Computed values

monoclinic FeRuP2 (space group P21/m) | r2SCAN | ΔE_f -0.52 eV per atom
trigonal LiYbCu2P2 (space group P-3m1) | r2SCAN | normalized volume derivative of the magnetic moment, (V/M)(dM/dV) 0.14 | bulk modulus 89.1 GPa
hexagonal ErRh3B2 (space group P6/mmm) | r2SCAN | DOS(E_F) 0.36 per eV per atom
hexagonal MgCu2Zn9 (space group P6/mmm) | r2SCAN | dip position in the reflection spectrum 560 nm | dip reflectance 71 %
orthorhombic La8Ir24Al15Si (space group Cmm2) | r2SCAN | net spin moment 0.00 μB per atom
tetragonal Nb3Te2 (space group I4/mmm), -1% biaxial strain in the (001) plane | HSE06+D3(BJ) | lowest zone-centre optic mode frequency (negative when imaginary) 63.21 cm⁻¹
monoclinic Ba4Bi5As2 (space group P2/m) | r²SCAN+rVV10 | single-crystal elastic constant C44 21.2 GPa | single-crystal elastic constant C55 3.6 GPa | single-crystal elastic constant C66 19.8 GPa | single-crystal elastic constant C15 -1.2 GPa | single-crystal elastic constant C25 2.3 GPa | single-crystal elastic constant C35 -1.0 GPa
orthorhombic BaNi2P4 (space group Immm), (121) face, no spin | r2SCAN | surface energy per unit area 0.65 J m-2